First-principles data

r2SCAN meta-GGA run on orthorhombic AlHf3Sc2 (Cmmm, #65) finished: plasma frequency ωp = 3.05 eV, Fermi velocity vF (rms) = 2.71 ×10⁵ m/s, electrical resistivity times electron MFP = 15.6 ×10⁻¹⁶ Ω m², lowest free-carrier plasma energy = 2.84 eV, largest principal plasma frequency = 3.20 eV, resistivity scaling figure of merit ρλ for the best axis = 13.9 ×10⁻¹⁶ Ω m²
r²SCAN+rVV10 run on monoclinic NbTa2Se2S4 (Cm, #8) finished: plasma frequency ωp = 0.46 eV, Fermi velocity vF (rms) = 0.94 ×10⁵ m/s, electrical resistivity times electron MFP = 258 ×10⁻¹⁶ Ω m², lowest free-carrier plasma energy = 0.20 eV, largest principal plasma frequency = 0.59 eV, resistivity scaling figure of merit ρλ for the best axis = 144 ×10⁻¹⁶ Ω m²
r2SCAN meta-GGA run on Y3RhAg (C2/m) finished: plasma frequency ωp = 2.51 eV, Fermi velocity vF (rms) = 2.76 ×10⁵ m/s, electrical resistivity times electron MFP = 23.0 ×10⁻¹⁶ Ω m², lowest free-carrier plasma energy = 2.26 eV, largest principal plasma frequency = 2.63 eV, resistivity scaling figure of merit ρλ for the best axis = 21.0 ×10⁻¹⁶ Ω m²
r2SCAN meta-GGA run on HfPtAl2 (Cmcm) finished: plasma frequency ωp = 4.11 eV, Fermi velocity vF (rms) = 5.92 ×10⁵ m/s, electrical resistivity times electron MFP = 18.2 ×10⁻¹⁶ Ω m², lowest free-carrier plasma energy = 3.84 eV, largest principal plasma frequency = 4.40 eV, resistivity scaling figure of merit ρλ for the best axis = 15.8 ×10⁻¹⁶ Ω m²
r2SCAN meta-GGA run on tetragonal InCuNb2 (P4/mmm, #123) finished: plasma frequency ωp = 4.86 eV, Fermi velocity vF (rms) = 4.24 ×10⁵ m/s, electrical resistivity times electron MFP = 9.68 ×10⁻¹⁶ Ω m², lowest free-carrier plasma energy = 3.43 eV, largest principal plasma frequency = 5.44 eV, resistivity scaling figure of merit ρλ for the best axis = 7.91 ×10⁻¹⁶ Ω m²
r2SCAN meta-GGA run on La2CuZnAs2O2 (P-4m2) finished: plasma frequency ωp = 2.62 eV, Fermi velocity vF (rms) = 4.32 ×10⁵ m/s, electrical resistivity times electron MFP = 32.2 ×10⁻¹⁶ Ω m², lowest free-carrier plasma energy = 1.11 eV, largest principal plasma frequency = 3.11 eV, resistivity scaling figure of merit ρλ for the best axis = 23.2 ×10⁻¹⁶ Ω m²
r²SCAN+rVV10 run on orthorhombic Sb (elemental antimony) (Cmce, #64) finished: plasma frequency ωp = 1.70 eV, Fermi velocity vF (rms) = 6.52 ×10⁵ m/s, electrical resistivity times electron MFP = 117 ×10⁻¹⁶ Ω m², lowest free-carrier plasma energy = 1.59 eV, largest principal plasma frequency = 1.84 eV, resistivity scaling figure of merit ρλ for the best axis = 98.7 ×10⁻¹⁶ Ω m²
r2SCAN meta-GGA run on Ti4CAs2P (P-3m1) finished: plasma frequency ωp = 3.16 eV, Fermi velocity vF (rms) = 3.39 ×10⁵ m/s, electrical resistivity times electron MFP = 17.4 ×10⁻¹⁶ Ω m², lowest free-carrier plasma energy = 2.51 eV, largest principal plasma frequency = 3.45 eV, resistivity scaling figure of merit ρλ for the best axis = 14.9 ×10⁻¹⁶ Ω m²
r2SCAN meta-GGA run on rhombohedral ZrPu3Na4S8 (R-3m, #166) finished: plasma frequency ωp = 0.80 eV, Fermi velocity vF (rms) = 1.04 ×10⁵ m/s, electrical resistivity times electron MFP = 103 ×10⁻¹⁶ Ω m², lowest free-carrier plasma energy = 0.45 eV, largest principal plasma frequency = 0.92 eV, resistivity scaling figure of merit ρλ for the best axis = 76.5 ×10⁻¹⁶ Ω m²
r2SCAN meta-GGA run on monoclinic Zn3Au4Ag2 (C2/m, #12) finished: plasma frequency ωp = 7.33 eV, Fermi velocity vF (rms) = 11.9 ×10⁵ m/s, electrical resistivity times electron MFP = 11.4 ×10⁻¹⁶ Ω m², lowest free-carrier plasma energy = 6.97 eV, largest principal plasma frequency = 7.62 eV, resistivity scaling figure of merit ρλ for the best axis = 10.7 ×10⁻¹⁶ Ω m²
r2SCAN meta-GGA run on orthorhombic SnGaIrCa (Amm2, #38) finished: plasma frequency ωp = 4.34 eV, Fermi velocity vF (rms) = 6.33 ×10⁵ m/s, electrical resistivity times electron MFP = 17.1 ×10⁻¹⁶ Ω m², lowest free-carrier plasma energy = 3.23 eV, largest principal plasma frequency = 5.36 eV, resistivity scaling figure of merit ρλ for the best axis = 11.5 ×10⁻¹⁶ Ω m²
r2SCAN meta-GGA run on tetragonal Ga3Ag4MgCa2 (P-4m2, #115) finished: plasma frequency ωp = 5.78 eV, Fermi velocity vF (rms) = 7.40 ×10⁵ m/s, electrical resistivity times electron MFP = 11.4 ×10⁻¹⁶ Ω m², lowest free-carrier plasma energy = 5.31 eV, largest principal plasma frequency = 6.00 eV, resistivity scaling figure of merit ρλ for the best axis = 10.4 ×10⁻¹⁶ Ω m²
r2SCAN meta-GGA run on Ca2Pt3Cu (P63/mmc) finished: plasma frequency ωp = 3.61 eV, Fermi velocity vF (rms) = 4.50 ×10⁵ m/s, electrical resistivity times electron MFP = 18.9 ×10⁻¹⁶ Ω m², lowest free-carrier plasma energy = 3.06 eV, largest principal plasma frequency = 3.85 eV, resistivity scaling figure of merit ρλ for the best axis = 17.8 ×10⁻¹⁶ Ω m²
r2SCAN meta-GGA run on cubic Sn2CoPuCe6 (Fm-3m, #225) finished: plasma frequency ωp = 1.51 eV, Fermi velocity vF (rms) = 2.06 ×10⁵ m/s, electrical resistivity times electron MFP = 54.3 ×10⁻¹⁶ Ω m²
r2SCAN meta-GGA run on tetragonal Sn3Pt4SrBa2 (P-4m2, #115) finished: plasma frequency ωp = 3.15 eV, Fermi velocity vF (rms) = 4.45 ×10⁵ m/s, electrical resistivity times electron MFP = 23.3 ×10⁻¹⁶ Ω m², lowest free-carrier plasma energy = 2.47 eV, largest principal plasma frequency = 3.45 eV, resistivity scaling figure of merit ρλ for the best axis = 20.0 ×10⁻¹⁶ Ω m²
r2SCAN meta-GGA run on HfZr3In2C2 (P3m1) finished: plasma frequency ωp = 3.80 eV, Fermi velocity vF (rms) = 6.27 ×10⁵ m/s, electrical resistivity times electron MFP = 22.1 ×10⁻¹⁶ Ω m², lowest free-carrier plasma energy = 1.57 eV, largest principal plasma frequency = 4.52 eV, resistivity scaling figure of merit ρλ for the best axis = 16.1 ×10⁻¹⁶ Ω m²